crystal, symmetry, theory, volume [Å³ per atom]
Ta2CrMn, P4/mmm, BEEF-vdW, 15
In3GaS4Te2, Cm, HSE06, 30
Ba2Y2Li3Ag, I4mm, r2SCAN+SOC, 31
Co5Al6, Immm, r²SCAN, 12